Simulation summary

YNiIn6 in P4/mmm | r2SCAN | mean Bader basin volume (Y): 20.4 Å³ | mean Bader basin volume (Ni): 15.9 Å³ | mean Bader basin volume (In): 25.5 Å³
Pb2(BO3)Br in P321, Se_Br | r2SCAN with HSE06 band edges | zero phonon line (electron capture at charge 0): 2.95 eV | relaxation energy (electron capture at charge 0): 0.68 eV | mean phonon energy (electron capture at charge 0): 44 meV | classical barrier to nonradiative capture (electron capture at charge 0): 1.88 eV | emission peak if radiative (electron capture at charge 0): 2.26 eV | emission width at 300 K (electron capture at charge 0): 0.49 eV
CuAlSnSe4 in I-4 | r2SCAN + spin-orbit coupling (remark: The undoped crystal's own electrons and holes change the coefficient by 10 μV/K or more up to 10¹⁸ per cm³ at 900 K, and the second set's often at heavier doping and lower temperature too. Those values hang on the gap, and on giving electrons and holes the same relaxation time. r2SCAN usually makes a gap too narrow. HSE06 gives these bands a gap of 1.52 eV) | undoped conductivity over relaxation time (a, 600 K): 0.00092 ×10¹⁸ per Ω m s | undoped conductivity over relaxation time (a, 900 K): 0.035 ×10¹⁸ per Ω m s | undoped conductivity over relaxation time (c, 600 K): 0.00062 ×10¹⁸ per Ω m s | undoped conductivity over relaxation time (c, 900 K): 0.021 ×10¹⁸ per Ω m s
Os2Ir3Pd2 in R-3m, no spin | r2SCAN | volume: 14 Å³/atom